Computed values

YGePo in No. 164; DFT-r2SCAN; unit cell volume (6 atoms): 182.2 Å³
Cu3Cd2Zn2GaAl2Te8Se2 in C2; DFT-r2SCAN; unit cell volume: 1115 Å³; number of atoms in the cell: 40; volume per atom: 27.87 Å³
SnGeBiSb3Te8 in No. 6; DFT-PBE; unit cell volume: 449.7 Å³; number of formula units Z: 1
VGe2 in P6222; DFT-r2SCAN; unit cell volume: 130.0 Å³; number of formula units Z: 3
Fe2CoNi in No. 47; PET-OMat-S (machine-learned potential); unit cell volume (4 atoms): 45.03 Å³; volume per atom: 11.26 Å³
Rb3LuSc2Po6 in C2/m; DFT-PBEsol (remark: doubtful: it relaxed to a cell whose proportions differ from the given one's by over 8%); unit cell volume: 866.7 Å³; number of formula units Z: 2
Zr2FeP in No. 11; DFT-r2SCAN; unit cell volume: 137.2 Å³; number of formula units Z: 2
Ta14NbW in No. 65; DFT-r2SCAN; unit cell volume: 572.2 Å³; number of atoms in the cell: 32